DFT (r2SCAN) predicts that orthorhombic Cu₂NiF₅ in Cmcm has a nearest neighbours (Ni–F) of 1.94 Å and a nearest neighbours (Cu–F) of 1.99 Å.
DFT (r2SCAN) gives hexagonal Al₃BC₃ in P6₃cm (temperature: 300 K) a median speed (heat carriers along the worst direction) of 3.1 km/s and a median lifetime (heat carriers along the worst direction) of 16 ps.
DFT (r2SCAN) gives Fe2PdPt8 in C2/m a site moments (Fe) of 3.48 μB and a site moments (Pd) of 0.24 μB.
hybrid DFT (HSE06) gives interstitial C in amorphous Si2N2O (mean over sites) (remark: this method missed its lab check in oxides; a learned potential made the glass; only 2 of 6 sites gave a value) a vertical level above valence band (charge 0 to +1) of -0.12 eV and a vertical level below conduction band (charge 0 to +1) of 4.86 eV.
DFT (r2SCAN) predicts that orthorhombic Fr₃RbCu₄ in Pmmm ((001)-plane biaxial strain: -1%) (remark: doubtful) has a shortest distance from Cu to its first shell of neighbours of 3.613 Å.
r2SCAN+rVV10 gives an orthorhombic ZrTe₅(010)/rhombohedral InSe(0001) junction (remark: this method failed a lab check: work of separation) a work of separation of 0.19 J/m².
DFT (r2SCAN) predicts that the (100) face of half-Heusler MgAuSn in F4̄3m (top layer Au, then MgSn) has a work function of 4.21 eV.
hybrid DFT (HSE06) gives interstitial C next to interstitial F in diamond cubic Si in Fd-3m a transition level above valence band (0/-1) of 0.74 eV and a transition level below conduction band (0/-1) of 0.40 eV.